crystal; symmetry; functional; remark; result
CaSc2FeO6; R-3, rhombohedral; SCAN; another spin order may be lower; magnetic moment per formula unit 2.0 μB
infinite-layer LaNiO2; -; LDA; doubtful; net magnetic moment per formula unit 0.00 μB
Fe3Ni3SbAs2; P-62m, hexagonal; r²SCAN+rVV10; not the ground state; total spin moment 8.47 μB/formula unit
tetramanganese nitride; Pm-3m, cubic; PBE; doubtful; magnetic moment 1.41 μB per formula unit
SnSiTe3; P-31m, trigonal; r²SCAN+rVV10; -; magnetic moment per formula unit 0.00 μB
HoS2; P-1, triclinic; r2SCAN; 4f moments left out; total magnetic moment 0.00 μB per formula unit
SrCaCu4Si4; P4/mmm, tetragonal; r2SCAN; -; net moment per formula unit 0.00 μB
La5RuSn2; Pbam; r²SCAN+rVV10; -; total magnetic moment 0.00 μB per formula unit
CsRbNiF5; Imm2, orthorhombic; PBEsol; another spin order may be lower; net magnetic moment per formula unit 1.00 μB
Cs3RbPb5Po(CO3)4F4; R3m; r2SCAN; -; total magnetic moment per formula unit 0.00 μB
ZnMn4S8; R-3m, rhombohedral; r2SCAN; -; magnetic moment per formula unit 4.46 μB
wurtzite zinc monoxide; P63mc, hexagonal; B3LYP; -; net moment 0.00 μB/formula unit
Ta7Nb5; Cmmm, orthorhombic; r2SCAN; -; total magnetic moment 0.00 μB per formula unit
MoMn4Fe18B6; F-43m, cubic; PBE; another spin order may be lower; total magnetic moment per formula unit 33.96 μB
3R-zirconium(II) chloride; R3m, rhombohedral; HSE06+D3; -; net moment per formula unit 0.00 μB
CaHf3Pt3CuSn3Sb; R3m, rhombohedral; r2SCAN; -; net moment 0.00 μB per formula unit
MnNiAs; P4/nmm, tetragonal; r2SCAN; -; total spin moment 0.00 μB/formula unit
RhBi3; Im-3, cubic; PBE; -; net moment per formula unit 0.00 μB
Fe8Ni8Ga6Si7; Fm-3m, cubic; PBE; another spin order may be lower; total spin moment per formula unit 12.15 μB
CaScTiO4F; Pnma; HSE06; -; total magnetic moment per formula unit 0.00 μB
LaFe; R-3m, rhombohedral; r²SCAN+rVV10; -; net moment 0.00 μB per formula unit
H-phase Ti2AlN; -; r2SCAN; -; total spin moment per formula unit 0.00 μB
Er8WMo7O24; P1, triclinic; r²SCAN+U; 4f moments left out; total spin moment 0.00 μB per formula unit
Ca2Mn2P2N; C2/m, monoclinic; r2SCAN; -; net moment per formula unit 0.00 μB